First-principles data

formula & symmetry & method & result \\
\hline
CdSnGe2O4 & No. 107 & DFT (LDA) & unit cell volume (16 atoms) 237.0 Å³; volume per atom 14.81 Å³ \\
hafnium tungsten zirconium silicide (HfW2ZrSi4) & No. 6 & DFT (PBEsol) & unit cell volume 247.6 Å³; number of formula units Z 2 \\